Calculated properties

Calculations on magnesium molybdenum nitride (Mg₃MoN₄) in P6̄m2 with r²SCAN yield a magnetic moment per formula unit of 0.00 μB.
With r²SCAN, we obtain for iron cobalt germanide (Fe₅CoGe₆) in P2/m a magnetic moment of 0.00 μB/formula unit.
Calculations on strontium tantalum oxide (Sr₂Ta₁₅O₃₂) in R3̄ with r²SCAN yield a magnetic moment of 0.00 μB/formula unit.
With r²SCAN, we obtain for Li₃Co₄Ni₃Ga₈ intermetallic in Cmmm (remark: the magnetic order is undecided) a net moment of 0.00 μB per formula unit.
Calculations on niobium iron boride (NbFeB₃) in Cmcm with r²SCAN yield a net moment of 0.00 μB per formula unit.
Calculations on cobalt silicide (Co₃Si) in Cmcm with PBEsol yield a net magnetic moment per formula unit of 2.84 μB.
With r²SCAN, we obtain for titanium chromium nitride (Ti₂CrN₃) in C2/c (remark: another spin order may be lower) a total magnetic moment per formula unit of 1.99 μB.
Calculations on Ta₂VBi intermetallic in Pm with r2SCAN+rVV10 (remark: the magnetic order is undecided) yield a magnetic moment of 0.03 μB/formula unit.
With PBE, we obtain for SrMgAg₂ intermetallic in Fm3̄m a magnetic moment per formula unit of 0.00 μB.
Calculations on mercury tungsten oxide (Hg₅W₁₈O₅₄) in P6̄2m with r²SCAN yield a net moment per formula unit of 0.00 μB.
Calculations on W2Ni21B6 in Fm-3m with r²SCAN yield a net moment of 0.00 μB per formula unit.
Calculations on manganese cadmium vanadium oxide (MnCdV₂O₇) in C2 with optB86b-vdW (remark: not the ground state) yield a net magnetic moment per formula unit of 5.00 μB.
With r2SCAN+rVV10, we obtain for CuAsF6 in R-3 a magnetic moment of 0.00 μB per formula unit.
With HSE06, we obtain for InGaSbAs in Pca2₁ a net moment of 0.00 μB per formula unit.
Calculations on CrFeZnIn intermetallic in P4mm with PBE+rVV10L (remark: another spin order may be lower) yield a total spin moment per formula unit of 5.20 μB.
Calculations on cubic perovskite BaPaO₃ with r²SCAN yield a net magnetic moment of 0.00 μB per formula unit.